Calculated properties

Compound; Symmetry; Theory; Result
fluorite calcium difluoride; -; DFT-r2SCAN; unit cell volume (12 atoms) 161.4 Å³
Co3NiAlSi3; R3; DFT-r2SCAN; volume of the unit cell (hexagonal axes, 24 atoms) 261.4 Å³
TaNbN2; Pmm2; DFT-PBE; "unit cell volume 43.62 Å³; number of formula units Z 1"
Mg3Se2S; Cmc21, No. 36; DFT-r2SCAN; unit cell volume (24 atoms) 598.1 Å³
Ti3Pb5; Pmmm, No. 47; DFT-PBEsol; "unit cell volume 184.7 Å³; number of formula units Z 1"
SrLa2ZnO5; I4/mcm, No. 140; DFT-PBEsol; cell volume (Z = 4) 520.8 Å³
Ga2AlBN4; Cm, No. 8; r2SCAN+rVV10; "volume of the conventional unit cell 154.6 Å³; number of atoms in the cell 16; volume per atom 9.660 Å³"
P13C2; R-3m, No. 166; DFT-r2SCAN; unit cell volume (hexagonal axes, 45 atoms) 797.1 Å³
Ta3PdSi3; C2/m; DFT-PBEsol; "conventional cell volume (Z = 4) 421.8 Å³; volume per atom 15.06 Å³"
PdBiAs; P213; DFT-r2SCAN; unit cell volume (Z = 4) 262.7 Å³
NpNi2Si2; I4/mmm; PET-OMat-S (machine-learned potential); "cell volume V (10 atoms) 148.9 Å³; volume per atom 14.89 Å³"
cadmium gallium sulfide (CdGa2S4); P-3m1, No. 164; r2SCAN+rVV10; "volume of the unit cell 150.9 Å³; number of atoms in the cell 7"